First-principles data

## Pb4GeSn3 (P2, monoclinic)
PET-OMat-S (machine-learned potential) results
cell volume: 306.3 Å³
number of formula units Z: 1

## α-germanium monotelluride (R3m, rhombohedral)
PBEsol results
volume of the unit cell (hexagonal axes, 6 atoms): 156.9 Å³
volume per atom: 26.15 Å³